Computed values

LaYAlSi [Amm2] by r²SCAN -> convex hull distance ΔE_hull 32 meV/atom, cohesive energy 4.75 eV per atom, electronic DOS g(EF) 0.51 per eV per atom, bare Sommerfeld coefficient 4.84 mJ/(mol K²), mass per unit volume 4.58 g/cc
AuSn4 with Pd on 1 of 4 Au sites and Pb on 5 of 16 Sn sites by r²SCAN -> relative volume change upon formation from the pure elements 0.33 %, formation enthalpy -0.1060 eV/atom, energy above the convex hull of competing phases 0.0340 eV/atom